Computed values

1. TiTaNb3C4 [No. 8]: HISS+SOC (remark: doubtful: it includes the strain energy of another functional's geometry) enthalpy of mixing ΔH_mix from the I4/m end members TiNb4C4 and TiTa4C4 -1.152 meV/atom